First-principles data

Task: estimate the DFT-r2SCAN result for LiYb(CO3)2 [C2/c].
Answer: Yb 5d electron count per atom (filled states) 1.1, occupied Yb 5d band centre relative to the VBM -4.33 eV, Yb 4f electron count per atom (filled states) 13.1, occupied Yb 4f band centre relative to the VBM -1.45 eV, C 2p electron count per atom (filled states) 1.4 and occupied C 2p band centre relative to the VBM -6.05 eV

Q: What does DFT-r2SCAN give for FeNi2 [Cm]?
A: The Fe 3d electron count per atom (filled states) is 6.7, the band center ε_3d − EF of occupied Fe states is -3.13 eV, the Ni 3d electron count per atom (filled states) is 8.8 and the band center ε_3d − EF of occupied Ni states is -2.36 eV.

Task: estimate the r2SCAN+rVV10 result for TlInI2 [Amm2].
Answer: I 5p electron count per atom (filled states) 5.2 and occupied I 5p band centre relative to the VBM -2.14 eV

Task: estimate the DFT-r2SCAN result for Ti6CoZn [I4/mmm].
Answer: Ti 3d electron count per atom (filled states) 3.0, band center ε_3d − EF of occupied Ti states -1.27 eV, Co 3d electron count per atom (filled states) 7.8, band center ε_3d − EF of occupied Co states -2.39 eV, Zn 3d electron count per atom (filled states) 9.9 and band center ε_3d − EF of occupied Zn states -7.43 eV

Task: estimate the DFT-r2SCAN result for NdRhZn [Pnma].
Answer: Nd 5d electron count per atom (filled states) 2.4, band center ε_5d − EF of occupied Nd states -2.40 eV, Rh 4d electron count per atom (filled states) 8.6, band center ε_4d − EF of occupied Rh states -2.28 eV, Zn 3d electron count per atom (filled states) 10 and band center ε_3d − EF of occupied Zn states -7.20 eV

Task: estimate the DFT-r2SCAN result for Co2RhGa3 [P4/mmm].
Answer: Ga 4p electron count per atom (filled states) 2.3 and band center ε_4p − EF of occupied Ga states -4.70 eV

Task: estimate the r2SCAN+rVV10 result for ordered Rb0.25K0.5Li0.25I [Cmcm].
Answer: Rb 4p electron count per atom (filled states) 6.0, occupied Rb 4p band centre relative to the VBM -9.89 eV, K 3p electron count per atom (filled states) 6.0, occupied K 3p band centre relative to the VBM -12.33 eV, I 5p electron count per atom (filled states) 5.7 and occupied I 5p band centre relative to the VBM -0.85 eV

Task: estimate the r2SCAN+U result for Rb4NpO5 [I4].
Answer: Rb 4p electron count per atom (filled states) 5.9, occupied Rb 4p band centre relative to the VBM -9.96 eV, Np 6d electron count per atom (filled states) 1.8, occupied Np 6d band centre relative to the VBM -2.54 eV, Np 5f electron count per atom (filled states) 3.6 and occupied Np 5f band centre relative to the VBM -1.15 eV

Task: estimate the r2SCAN+U+rVV10 result for TiGeO3 [I4/m].
Answer: Ti 3d electron count per atom (filled states) 1.9, occupied Ti 3d band centre relative to the VBM -4.01 eV, Ge 4s electron count per atom (filled states) 1.6, occupied Ge 4s band centre relative to the VBM -4.55 eV, Ge 4p electron count per atom (filled states) 1.1 and occupied Ge 4p band centre relative to the VBM -3.08 eV

Task: estimate the DFT-r2SCAN result for Cu2CdGeTe2S2 [C2].
Answer: Ge 4p electron count per atom (filled states) 2.3, Te 5s electron count per atom (filled states) 1.8, occupied Te 5s band centre relative to the VBM -11.62 eV, Te 5p electron count per atom (filled states) 4.6, occupied Te 5p band centre relative to the VBM -3.09 eV and S 3p electron count per atom (filled states) 4.8

Task: estimate the DFT-r2SCAN result for SrZn3In9 [C2/m].
Answer: Zn 3d electron count per atom (filled states) 10, band center ε_3d − EF of occupied Zn states -7.73 eV, In 5s electron count per atom (filled states) 1.3, band center ε_5s − EF of occupied In states -5.05 eV, In 5p electron count per atom (filled states) 2.1 and band center ε_5p − EF of occupied In states -3.44 eV

Task: estimate the DFT-r2SCAN result for ZrTi2Rh [Immm].
Answer: Zr 4d electron count per atom (filled states) 3.1, band center ε_4d − EF of occupied Zr states -2.23 eV, Ti 3d electron count per atom (filled states) 2.9, band center ε_3d − EF of occupied Ti states -1.33 eV, Rh 4d electron count per atom (filled states) 8.3 and band center ε_4d − EF of occupied Rh states -3.31 eV